{"compound": "MoSTe", "system": "sheet, two layers, parallel, S over a hollow", "method": "MACE-MPA-0+D3(BJ) (machine-learned potential)", "bilayer binding energy [J m⁻²]": 0.495}
{"compound": "delafossite ScCuO2", "space_group": "R-3m", "method": "PET-OMat-S (machine-learned potential)", "average lattice thermal conductivity at room temperature [W m-1 K-1]": 22.59, "basal-plane (⊥ c) lattice thermal conductivity at room temperature [W m-1 K-1]": 16.44, "lattice thermal conductivity in the c direction at room temperature [W m-1 K-1]": 34.89, "average lattice thermal conductivity of the isotopically pure crystal at room temperature [W m-1 K-1]": 23.23}
{"compound": "Ce(HPO3)2", "space_group": "P-3m1", "method": "r²SCAN+rVV10", "enthalpy of formation [eV atom⁻¹]": -2.27}
{"compound": "Mg3Sb2As2P2", "space_group": "Cmm2", "system": "m/n superlattice, m = 1, n = 1", "method": "r²SCAN", "DOS within ~0.4 eV of EF [states/eV per atom]": 0.231}